DFT results

Be4SiAs2Se3 [I-4m2]; HSE06; least vertical distance from the electrons' band to the next, near its edge, in HSE06, up to 5 eV 0.36 eV
BaMgCdAs2 [No. 129], carriers: both; HSE06; least vertical distance from the electrons' band to the next, near its edge, in HSE06, up to 5 eV 0.06 eV; hole mass in HSE06, in the lightest direction 0.23 mₑ; hole mass in HSE06, in the heaviest direction 1.23 mₑ; assured density-of-states mass of the holes in HSE06 1.69 mₑ; complexity factor of the holes in HSE06 6.1; assured complexity factor of the holes in HSE06 6.1
InGe2Te [No. 164], carriers: both; HSE06; least vertical distance from the electrons' band to the next, near its edge, in HSE06, up to 5 eV 0.06 eV; hole mass in HSE06, in the lightest direction 0.11 mₑ; hole mass in HSE06, in the heaviest direction 0.87 mₑ; assured density-of-states mass of the holes in HSE06 0.82 mₑ; complexity factor of the holes in HSE06 5.4; assured complexity factor of the holes in HSE06 5.4